Calculated properties

[phonons alone in r²SCAN, at 300 K] LiNiGa2 in Fm-3m, cubic, spin-orbit: if heavy: phonon-limited resistivity at 300 K = 7.17 μΩ cm, mean free path of electrons at 300 K in r2SCAN, with any correction for spin-orbit coupling = 14.4 nm